According to r²SCAN+rVV10, 2H-stannic sulfide has an area-normalized exfoliation energy of 15.9 meV/Å². According to optB86b-vdW, LiHS·H₂O in Cmc2₁ has an area-normalized exfoliation energy of 14.1 meV/Å². According to rev-vdW-DF2, TlOCl in Pmmn has an area-normalized exfoliation energy of 11.7 meV/Å² and an E_vac − E_CBM of the isolated layer of 6.69 eV. At the r²SCAN+D4 level, 2H-molybdenum sulfoselenide in P6₃mc shows an area-normalized exfoliation energy of 21.4 meV/Å². According to r²SCAN+rVV10, bismuth(III) bromide (BiBr₃) in C2/m has an area-normalized exfoliation energy of 10.7 meV/Å². At the r²SCAN+rVV10 level, indium oxide iodide (InOI) in Pmmn (orbitals: I In O) shows an area-normalized exfoliation energy of 15.6 meV/Å², an I s-projected share of the highest occupied states of the isolated monolayer of 0.0 %, a proportion of iodine p states at the top of the valence band of a free-standing single layer of 99 %, an In s-projected share of the highest occupied states of the isolated monolayer of 0.0 %, a proportion of indium p states at the top of the valence band of a free-standing single layer of 0.0 % and an O s-projected share of the highest occupied states of the isolated monolayer of 0.0 %. At the r²SCAN+rVV10 level, MnOBr in Pmmn shows an area-normalized exfoliation energy of 17.4 meV/Å². According to r²SCAN+rVV10, Sc₂CI₂ in R3̄m has an area-normalized exfoliation energy of 17.6 meV/Å². According to r²SCAN+rVV10, ThAsPo2 in Cmcm has an area-normalized exfoliation energy of 23.6 meV/Å². At the r²SCAN+rVV10 level, TiAs₂S₅ in C2 shows an area-normalized exfoliation energy of 21.1 meV/Å². According to r²SCAN+rVV10, H₆ONa₂F₆ in C2/m (orbitals: F H Na O) has an area-normalized exfoliation energy of 11.2 meV/Å², a F s-projected share of the highest occupied states of the isolated monolayer of 0.0 %, a proportion of fluorine p states at the top of the valence band of a free-standing single layer of 50 %, a H s-projected share of the highest occupied states of the isolated monolayer of 0.0 %, a Na s-projected share of the highest occupied states of the isolated monolayer of 0.0 % and an O s-projected share of the highest occupied states of the isolated monolayer of 0.0 %. According to r²SCAN+D4, AlSbO₃ in R3̄ has an area-normalized exfoliation energy of 13.4 meV/Å², an IP of the freestanding monolayer of 5.63 eV, a net magnetic moment per unit area of a freestanding monolayer of 0 μB per nm², a calculated ΔE (lowest direct gap − fundamental gap, free-standing 1L) of 0.45 eV and a calculated ΔEg (free-standing 1L − bulk) of 1.24 eV.